First-principles data

Within r2SCAN+rVV10, tetragonal Bi₂Ba₅OTe in P4/mmm is found to have a theoretical least direct gap of 0.73 eV and a theoretical band gap with spin-orbit coupling of 0.21 eV. Tl2Te3O7 in P-1 was studied in HSE06 hybrid DFT, where its theoretical least direct gap equals 3.94 eV, its theoretical band gap with spin-orbit coupling equals 3.75 eV, its density equals 6.36 g/cm³ and its energy above competing phases equals 2 meV/atom. hexagonal Nb₂Ba₅O₉ in P6₃/mmc was studied in HSE06 hybrid DFT, where its theoretical least direct gap equals 0.76 eV, its density equals 5.75 g/cm³ and its energy above competing phases equals 37 meV/atom. Within GW (G₀W₀@r2SCAN), hexagonal InScS₂ in P6₃/mmc is found to have a theoretical least direct gap of 2.50 eV, a quasiparticle weight at valence top of 0.76, a quasiparticle weight at conduction bottom of 0.78, a theoretical band gap with spin-orbit coupling of 1.21 eV and a theoretical least direct gap with spin-orbit coupling of 2.48 eV.